UTiNb2O10 [Fddd], electrons | HSE06+SOC (remark: The electrons are so heavy that they may hop rather than move in bands, which the calculation assumes) | Seebeck coefficient at 900 K (doping 1e+18 per cm³) -836 μV/K | Seebeck coefficient at 900 K (doping 1e+19 per cm³) -638 μV/K | Seebeck coefficient at 900 K (doping 1e+20 per cm³) -439 μV/K | Seebeck coefficient at 900 K (doping 1e+21 per cm³) -237 μV/K
tetragonal InTi4Ge7 [No. 119] | DFT-r2SCAN (remark: metallic, and in good metals electrons carry most of the heat) | bulk over shear modulus 1.50 | longitudinal sound speed 5.64 km/s | transverse sound speed 3.35 km/s | mean sound speed 3.71 km/s | Debye temperature 433 K | minimum lattice thermal conductivity 1.1 W/(m K)
tetragonal Al2PtPdCa [No. 129] | DFT-r2SCAN | shear modulus 21.3 GPa | Young's modulus 59.9 GPa | Poisson ratio 0.41 | density 7.01 g/cm³ | hydrostatic bulk modulus 104 GPa | universal anisotropy index 1.2
monoclinic Tb2NdK3Te6 [No. 12] | r2SCAN+rVV10 | hole mass (along b) 0.38 m_e | hole mass (along a) 0.38 m_e | hole mass (normal to the ab plane) 2.1 m_e
orthorhombic ytterbium dichloride (YbCl2) [No. 61] | B3LYP | theoretical least direct gap 3.45 eV
trigonal ordered Rb1.5Li0.5MgCl4 [No. 164] | r2SCAN+rVV10 | energy above hull 60 meV/atom | cohesive energy 3.53 eV/atom | density 2.52 g/cm³
monoclinic C3H6NO5PZn [No. 14] | r2SCAN+rVV10 | field gradient Vzz (N) 2.58 ×10²¹ V/m² | field gradient's asymmetry (N) 0.20 | quadrupole coupling size (N) 1.27 MHz | highest NQR line (N) 1.02 MHz | field gradient Vzz (Zn) -2.33 ×10²¹ V/m² | field gradient's asymmetry (Zn) 0.54
orthorhombic ScMgRbF6 [No. 74] | DFT-r2SCAN | quadrupole coupling size (Mg) 7.54 MHz | highest NQR line (Mg) 2.26 MHz | field gradient Vzz (Sc) 2.71 ×10²¹ V/m² | field gradient's asymmetry (Sc) 0.86 | quadrupole coupling size (Sc) 14.4 MHz | highest NQR line (Sc) 2.85 MHz